DFT results

CoAgSb6 in R-3 | HISS+SOC | conventional cell volume (hexagonal axes, 24 atoms) 579.3 Å³ | volume per atom 24.14 Å³
antiperovskite Sc3AlC | r2SCAN meta-GGA | conventional cell volume (Z = 1) 91.25 Å³
Rb2TaNbO6 in Fm-3m | PET-OMAD-S (machine-learned potential) | conventional cell volume 521.7 Å³ | number of atoms in the cell 40
Co2Rh4ZnGa in R-3m | DFT (PBE) | conventional cell volume (hexagonal axes, Z = 3) 322.3 Å³
C22H24S2 in P-1 | r²SCAN+rVV10 | conventional cell volume 433.5 Å³ | number of formula units Z 1
B1 lead selenide | r2SCAN meta-GGA | conventional cell volume 235.7 Å³ | number of formula units Z 4
CaCd2O3 in P-3m1 | DFT-LDA | conventional cell volume (6 atoms) 75.49 Å³
MgCd2S2Se in Imm2 | MACE-MPA-0 (machine-learned potential) | conventional cell volume (12 atoms) 318.6 Å³
HfWCSi in R3m | MACE-MPA-0 (machine-learned potential) | conventional cell volume (hexagonal axes) 168.5 Å³ | number of formula units Z 3 | volume per atom 14.04 Å³
chromium gallium carbide in P6_3/mmc | optB86b-vdW | conventional cell volume (Z = 2) 88.08 Å³
Mg6IrIn2 in Immm | r2SCAN meta-GGA | conventional cell volume 385.2 Å³ | number of formula units Z 2 | volume per atom 21.40 Å³
SrMg4In8 in I4/mmm | r2SCAN meta-GGA | conventional cell volume 656.0 Å³ | number of atoms in the cell 26
Ga3AlP2As2 in R3m | r²SCAN+SOC | conventional cell volume (hexagonal axes) 516.6 Å³ | number of formula units Z 3
indium monotelluride in P-6m2 | PBE+D3(BJ) | conventional cell volume (Z = 4) 281.5 Å³ | volume per atom 35.18 Å³
NH4CuPO4·H2O in P21/c | r²SCAN+rVV10 | conventional cell volume 469.3 Å³ | number of formula units Z 4
Sn3CSi2 in Imm2 | r²SCAN+rVV10 | conventional cell volume (Z = 2) 283.4 Å³
Sr2HfNbO6 in P4/mmm | SevenNet-0 (machine-learned potential) | conventional cell volume (10 atoms) 139.7 Å³
CaLa in P4/mmm | PET-OMat-S (machine-learned potential) | conventional cell volume (2 atoms) 79.18 Å³
B1 tantalum carbide | r²SCAN+D3(BJ)-ATM | conventional cell volume 88.37 Å³ | number of formula units Z 4
MgAl3Sc2Cd2 in Immm | DFT (PBEsol) | conventional cell volume 303.1 Å³ | number of formula units Z 2
CaTl2Te4 in Cccm | PET-OMAD-S (machine-learned potential) | conventional cell volume (Z = 4) 928.3 Å³
ZnSnPAs in I2_12_12_1 | HISS | conventional cell volume (Z = 4) 378.3 Å³
V4Au2CN in P-3m1 | PET-OMat-S (machine-learned potential) | conventional cell volume 100.2 Å³ | number of formula units Z 1
RbGd2H2S2 in R-3m | r2SCAN meta-GGA | conventional cell volume (hexagonal axes, Z = 3) 442.5 Å³